Calculated properties

Compound  Space group  Method  Average volume per atom [Å³/atom]
ordered Hg0.6Zn0.4Te  I-4m2  Stillinger-Weber (force field)  31